Computed values

formula, space group, case, functional, remark, VBM depth below vacuum [eV]
NaFeO2 (sodium iron oxide), R32, (01-12) surface, DFT-r2SCAN, -, 4.05
AmOBr, -, free-standing 2D crystal, PBEsol+U, -, 6.48
CuGaSiSe4, I-4, "(110) surface, ending in half a plane of SiSe2 over CuGaSe2, from the bulk band edges", DFT-r2SCAN, -, 5.97
Hg2ZnS3 (mercury zinc sulfide), Cmc21, "(100) surface, t_film = 6.0 Å", PBEsol+SOC, -, 5.83
MgBeTe2, I-42d, "(101) surface, ending in half a plane of Te over Be, from the bulk band edges", r²SCAN+rVV10, -, 6.43
BaO3 (barium oxide), Aea2, "(011) surface, top layer half a plane of O, then half a plane of Ba and O, from the bulk band edges", DFT-r2SCAN, -, 4.15
TbMoO4F, P21/c, "(10-2) surface, top layer O, then F and 2 O, from the bulk band edges", DFT-r2SCAN, 4f levels left out, 8.11
Ag2SbBS4, Pmn21, "(010) surface, top layer 2 Ag, then 2 S, from the bulk band edges", DFT-r2SCAN, -, 5.54
ordered Cd0.5Zn0.5O, Pna21, "(110) surface, top layer O, then Zn, from the bulk band edges", DFT-r2SCAN, -, 6.02
La2Ti2O7, -, "(110) film, about 12 Å thick (on the ordered crystal's own axes), with S for the outermost O", DFT-HSE06, -, 7.13
AgAlTeSe, Cc, "(11-1) surface, top layer Ag, then Se, from the bulk band edges", r²SCAN+rVV10, -, 5.55
Ag2CdSiTe2Se2, C2, "(110) surface, top layer half a plane of Cd, then Se, from the bulk band edges", DFT-HSE06, -, 5.77
Ba2Ru7O18 (barium ruthenium oxide), P-1, "(010) surface, top layer RuO2, then O, from the bulk band edges", DFT-r2SCAN, -, 5.79
Li2O, P42/mnm, "(101) surface, 10.0 Å film", optB88-vdW, -, 4.04
ordered In0.5Al0.5N, Pna21, "(010) surface, top layer N, then InAl, from the bulk band edges", DFT-r2SCAN, -, 5.93
CuInSeS, I212121, "(101) surface, top layer Cu, then Se, from the bulk band edges", DFT-HSE06, -, 5.69